According to r²SCAN+U+rVV10, FrNiBr3 (space group P63/mmc) has a mh (∥ ab) of 2.5 m0 and a hole effective mass along the c axis of 3.8 m0.
According to r²SCAN+rVV10, C6H6B2O4F2 (space group P-1) has a formation energy relative to the convex hull of 270 meV atom⁻¹, a cohesive energy (E_coh) of 5.25 eV per atom and a ρ_calc of 1.90 g/cm3.
At the r2SCAN meta-GGA level, tetragonal Ga1 Sc1 Ti1 (space group P4/nmm, #129) shows an abs(CQ) for Ti of 12.0 MHz, a highest zero-field quadrupole resonance frequency of the Ti nuclei of 2.56 MHz, a Vzz at the Ga nucleus of -3.02 ×10²¹ V/m², an EFG asymmetry (Ga) of 0.00, an abs(CQ) for Ga of 12.5 MHz and a highest zero-field quadrupole resonance frequency of the Ga nuclei of 6.25 MHz.
At the r²SCAN+D3(BJ) level, monoclinic C6 F6 (space group P21/c, #14) (remark: doubtful) shows an orientationally averaged effective hole mass (harmonic average) of 3.875 m0.
At the r2SCAN meta-GGA level, orthorhombic Ir1 Pd1 Si2 (space group Pmc21, #26) shows a plasma frequency of 3.81 eV, a Fermi velocity vF (rms) of 6.39 ×10⁵ m/s, a ρ·λ of 23.3 ×10⁻¹⁶ Ω m², a minimum plasma frequency of 2.40 eV, a largest intraband plasma frequency of 5.11 eV and a best-axis ρλ of 13.8 ×10⁻¹⁶ Ω m².
According to HSE06 hybrid DFT, triclinic Ag1 F6 Rh1 (space group P-1, #2) has a calculated bandgap of 1.56 eV.
At the r2SCAN meta-GGA level, DyHg2 (space group P6/mmm) shows a Dy 5d contribution to N(EF) in states per eV per Dy atom of 1.04 and a Hg 5d contribution to N(EF) in states per eV per Hg atom of 0.025.
Experimentally, Ga2Se3 (phase not stated) has a band gap of 1.98 eV. According to HSE06 hybrid DFT, hexagonal gallium(III) selenide (space group P6122, #178) has a calculated bandgap of 2.13 eV.
At the r²SCAN with HSE06 band edges level, a germanium-on-beryllium antisite in chalcopyrite BeGeN2 (in equilibrium with the phases into which the crystal would decompose) (remark: further charges may be stable) shows an E_form at the VBM (q = +2) of -2.17 eV and an E_form at the VBM (q = 0) of 5.12 eV.
According to r²SCAN+U, orthorhombic Ac1 Fe2 O8 Sr3 (space group Amm2, #38) has a formation energy relative to the convex hull of 4 meV atom⁻¹, a ρ_calc of 6.33 g/cm3 and an energy of formation including the spin-orbit interaction of -2.708 eV per atom.
At the r²SCAN+rVV10 level, orthorhombic Cs1 O8 (space group Immm, #71) shows a spacing between the uppermost valence band and the next one of like spin of 0.48 eV.
Experimentally, HoP (Fm-3m) has a density of 7.304 g/cm³ (X-ray). At the r2SCAN meta-GGA level, rock-salt holmium phosphide shows a G-modulus of 67.9 GPa, a Young's modulus of 164 GPa, a Poisson's ratio of 0.21, a ρ_calc of 7.28 g/cm3, a bulk modulus of 93.7 GPa and a universal anisotropy factor AU of 0.42.